| crystal | space group | case | functional | remark | result |
|---|---|---|---|---|---|
| AlLiCa | P-62m | - | PBEsol | - | lowest optical-branch frequency at the BZ center (negative for an imaginary mode) 63.51 cm-1 |
| Fe7Ni3 | P4/mmm | - | r2SCAN | - | theoretical density 8.20 g/cc; formation energy ΔEcp relative to the most competing phases 33 meV per atom; E_coh 4.70 eV per atom; density of states at the Fermi energy 0.65 per eV per atom |
| Na2KCsTe2 | C2/m | substitutional Pb impurity at the Na site, 1 in 8 | HSE06 | - | computed gap between the highest occupied and lowest unoccupied levels 1.288 eV; total spin magnetic moment of the cell 1 Bohr magnetons; largest atomic spin magnetic moment 0.292 Bohr magnetons |
| Pt7MnLa2P3 | I-4m2 | - | r2SCAN | - | lanthanum electric field gradient (Vzz) 4.96 ×10²¹ V/m²; quadrupole asymmetry parameter for lanthanum 0.14; unsigned quadrupole coupling constant (QCC) of La 24.7 MHz; highest La NQR frequency 5.28 MHz; manganese electric field gradient (Vzz) -0.19 ×10²¹ V/m²; quadrupole asymmetry parameter for manganese 0.62 |
| Pd8GaTe2 | P-1 | - | PBEsol | doubtful: it relaxed to a cell whose proportions differ from the given one's by over 8% | enthalpy of formation -0.37 eV per atom |
| Al4CoMg | Pmma | - | r2SCAN | - | L* (CIELAB colour) 82; redness (a*) 0.00; CIE b* -2; chroma C* 2 |
| BiSr3P | Pnma | at 600 K | r2SCAN+rVV10 | - | κL,a 0.47 W/(m·K); κL along b 0.51 W/(m·K); lattice thermal conductivity along the c axis 0.42 W/(m·K) |
| ZrHf2N | Cmmm | - | PBEsol + SOC | - | transition temperature Tc calculated with μ* set to 0.10 0.00 K; transition temperature Tc calculated with μ* set to 0.16 0.00 K |